DFT results

Within r2SCAN, cubic LiRhIn2 (#225) is found to have an energy above hull of 0.0 meV/atom, a cohesive energy of 3.45 eV/atom, a states at Fermi level of 0.35 per eV per atom, an unenhanced Sommerfeld coefficient of 3.28 mJ/(mol K²) and a density of 8.35 g/cm³.